DFT results

## Sr2Zn2O2SeS in P3m1, No. 156
r2SCAN meta-GGA results
isochoric heat capacity (50 K): 52.8 J/(mol K)
isochoric heat capacity (100 K): 109.6 J/(mol K)
isochoric heat capacity (200 K): 160.0 J/(mol K)
isochoric heat capacity (298 K): 178.4 J/(mol K)
isochoric heat capacity (600 K): 193.6 J/(mol K)
isochoric heat capacity (1000 K): 197.6 J/(mol K)

## olivine-type CaMnSiO4
r2SCAN+U results
isochoric heat capacity (50 K): 15.4 J/(mol K)
isochoric heat capacity (100 K): 51.1 J/(mol K)
isochoric heat capacity (200 K): 100.1 J/(mol K)
isochoric heat capacity (298 K): 126.0 J/(mol K)
isochoric heat capacity (600 K): 157.5 J/(mol K)
isochoric heat capacity (1000 K): 168.0 J/(mol K)